Simulation summary

r²SCAN+U run on cubic CaMn7O12 finished: calcium electric field gradient (V_zz) = 0.00 ×10²¹ V/m², oxygen electric field gradient (V_zz) = -7.85 ×10²¹ V/m², quadrupole asymmetry parameter for oxygen = 0.58, abs(C_Q) for O = 4.86 MHz, highest pure quadrupole resonance frequency of oxygen = 1.38 MHz
DFT (PBEsol) run on MoSi2-type Cr2Al, +0.5% uniaxial strain along [001] finished: near-Fermi-level density of states (DOS, window half-width ≈ 0.2 eV) = 0.860 states/eV per atom, average Fermi velocity = 2.729 10⁵ m/s, energy difference ΔE with respect to the unstrained lattice = 0.216 meV/atom, uniaxial stress (+ tensile, − compressive) = 1.182 GPa